DFT results

Crystal; Space group; Functional; Mean Sb-site bond distance (CN = 4) [Å]
BaFe2Sb4O14; C2/c; PBEsol; 1.921